[SCAN] MnPb (space group P213) (remark: another spin order may be lower): total magnetic moment = 3.72 μB per formula unit
[BLYP] La2Mn2Al2C (space group C2/m) (remark: another spin order may be lower): total magnetic moment = 4.07 μB per formula unit
[PBEsol] Nb₅Mn₄Co (space group P4/mmm, No. 123) (remark: another spin order may be lower): total magnetic moment = 1.56 μB per formula unit
[TM] TiIrCo₄ (space group F4̄3m, No. 216) (remark: doubtful): total magnetic moment = 6.26 μB per formula unit
[r2SCAN] CaEu₃N₂ (space group R3m, No. 160) (remark: the magnetic order is undecided): total magnetic moment = 0.00 μB per formula unit
[PBEsol+SOC] V₂TiReS₈ (space group Pmm2, No. 25) (remark: another spin order may be lower): total magnetic moment = 1.12 μB per formula unit
[r2SCAN] NiFe (space group Pm-3m): total magnetic moment = 3.86 μB per formula unit
[r2SCAN+rVV10] CuSnP (space group P4/nmm, No. 129): total magnetic moment = 0.00 μB per formula unit
[r2SCAN+rVV10] Ac₂Th₅Ni₁₂ (space group P6/mmm, No. 191): total magnetic moment = 0.00 μB per formula unit
[r2SCAN] ScZn (space group Pm-3m): total magnetic moment = 0.00 μB per formula unit
[r2SCAN+U] Cu₂ZnO₃ (space group F222, No. 22): total magnetic moment = 0.00 μB per formula unit
[r2SCAN] GdRhTl₅ (space group P4/mmm, No. 123): total magnetic moment = 0.00 μB per formula unit
[r2SCAN] ScFe₂NiC (space group P4/mmm, No. 123): total magnetic moment = 0.00 μB per formula unit
[r2SCAN] Mn₂Ag (space group I4/mmm, No. 139): total magnetic moment = 0.00 μB per formula unit
[r2SCAN+rVV10] CoNi₂In₃ (space group P3̄m1, No. 164) (remark: another spin order may be lower): total magnetic moment = 1.73 μB per formula unit
[r2SCAN] Ag₂MnGeS₄ (space group I4̄, No. 82): total magnetic moment = 0.00 μB per formula unit
[HSE06+D3] Pb₁₅ZnO₁₆ (space group Cm, No. 8): total magnetic moment = 0.00 μB per formula unit
[RPBE] La₂CoAlO₆ (space group P4/mmm, No. 123) (remark: another spin order may be lower): total magnetic moment = 0.84 μB per formula unit
[r2SCAN] MnVO₄ (space group Imma, No. 74): total magnetic moment = 0.00 μB per formula unit
[r2SCAN] orthorhombic Ba₂In₂O₅: total magnetic moment = 0.00 μB per formula unit
[r2SCAN+D4] beta-TeO₂: total magnetic moment = 0.00 μB per formula unit
[r2SCAN] Nb₂AuC (space group Cmcm, No. 63): total magnetic moment = 0.00 μB per formula unit
[r2SCAN] LuBi(BO₃)₂ (space group R3̄, No. 148): total magnetic moment = 0.00 μB per formula unit
[r2SCAN+U] Ni₂ScO₃ (space group P2₁/m, No. 11): total magnetic moment = 0.00 μB per formula unit